Q: What does r²SCAN give for La2Pd4BiSb3 in P-4m2?
A: The E_hull is 15 meV atom⁻¹, the cohesive energy is 4.32 eV atom⁻¹, the DOS at EF is 0.44 per eV per atom, the unenhanced Sommerfeld coefficient γ is 10.3 mJ/(mol K²), the mass density is 9.05 g/cm3 and the heat of formation with spin-orbit effects included is -0.888 eV atom⁻¹.